Computed values

formula  space group  theory  E_form [eV/atom]
As1 Be1 Li1  P63mc  BEEF-vdW  -0.43